{"compound": "Bi2MgHfO6", "space_group": "P2_1/c", "system": "Bi 4f core level, reference: bismuth, in space group 166", "method": "DFT (r2SCAN)", "core-level-to-VBM binding energy difference [eV]": 157.35, "core-level shift [eV]": 0.35, "initial-state CLS [eV]": -0.85, "screening contribution to the core-level shift [eV]": 1.20}
{"compound": "CaZnSi", "space_group": "P6_3/mmc", "system": "(0001) biaxial strain, ε = -1.5%", "method": "DFT (r2SCAN)", "lattice strain perpendicular to the (0001) planes [%]": 1.319}